Computed values

Calculations on interstitial H in Mg2CdSe3 in Cc with hybrid DFT (HSE06) yield a transition level above valence band (+1/-1) of 1.93 eV and a transition level below conduction band (+1/-1) of 0.96 eV.

With DFT (r2SCAN), we obtain for Ba2NiGa7 in P-4m2, No. 115 an electrons per atom (filled shells, Ga 4p) of 2.3 and a band centre from the Fermi level (filled shells, Ga 4p) of -3.09 eV.